## B2 PdMg
r2SCAN meta-GGA results
50 K vibrational entropy: 6.8 J/(mol K)
100 K vibrational entropy: 21.6 J/(mol K)
200 K vibrational entropy: 47.2 J/(mol K)
298 K vibrational entropy: 65.0 J/(mol K)
600 K vibrational entropy: 98.4 J/(mol K)
1000 K vibrational entropy: 123.6 J/(mol K)